Computed values

| Formula | Symmetry | Case | Functional | Remark | Result |
|---|---|---|---|---|---|
| K₂GeO₂S | #12 | - | DFT (r2SCAN) | - | volume 22 Å³/atom |
| Eu₅Re₂O₁₂ | #12 | - | DFT (r2SCAN) | - | total magnetic moment per atom 1.7 Bohr magnetons per atom |
| TiGeO4 | Cmmm | O vacancy, site 4h at 0.2 0 0.5 | r²SCAN with HSE06 band edges | further charges may be stable | zero-phonon line energy E_ZPL for capture of a hole by the defect with charge +1 2.70 eV; Franck-Condon shift dFC for capture of a hole by a center of charge +1 0.64 eV; avg. phonon energy (h⁺ capture at q = +1) 80 meV; S (Huang–Rhys, lower bound) for h⁺ capture at q = +1 8.0; classical activation energy for non-radiative capture of a hole by the defect with charge +1 1.67 eV; PL peak position for radiative hole capture by the +1 charge state 2.06 eV |
| CsAuS₃ | #15 | - | r²SCAN+rVV10 | - | average Bader volume of Cs 36.1 Å³; average Bader volume of Au 28.1 Å³; average Bader volume of S 25.5 Å³ |